Computed values

formula  space group  functional  remark  result
tetragonal FeCo₂InN  P4/mmm  GGA-PBEsol  -  net moment per formula unit 3.10 μB
tetragonal Co₅Al₃  P4/mmm  r²SCAN  -  net magnetisation per formula unit 5.33 μB
PtCo4Ni3  P3m1  HSE  another spin order may be lower  net magnetisation per formula unit 11.00 μB
Pb2ReO5  C2/m  GGA-PBEsol  -  net moment 0.00 μB/formula unit
rhombohedral La₃BiO₂Se  R3m  r²SCAN+rVV10  -  total magnetic moment 0.00 μB per formula unit
monoclinic CrIr₃  P2/m  MS1  not the ground state  magnetic moment per formula unit 0.00 μB
hexagonal Hg₃AsSe₄Br  P6₃mc  r²SCAN+rVV10  -  magnetic moment per formula unit 0.00 μB
triclinic NaNpSn₂Cl₈  P1̄  r²SCAN+rVV10  -  total spin moment 4.00 μB/formula unit